Computed values

1. Sn$_{4}$Ti$_{8}$ON$_{3}$ (space group #164): r²SCAN volume 14 Å³/atom